Calculated properties

Compound; Space group; Method; Result
CdZn₃(NH₂)₂F₆; Pmn2₁, no. 31; DFT-HSE06; "unit cell volume 400.0 Å³; number of formula units Z 2"
LiNbO3-type MgTiO3; R3c; DFT-HSE06; "unit cell volume (hexagonal axes, Z = 6) 303.7 Å³; volume per atom 10.12 Å³"
Al4B3As7; Imm2; PET-OMat-S (machine-learned potential); "unit cell volume 535.6 Å³; number of formula units Z 2"
Cu2NCl; C2; DFT-PBEsol; "unit cell volume 113.4 Å³; number of atoms in the cell 8; volume per atom 14.17 Å³"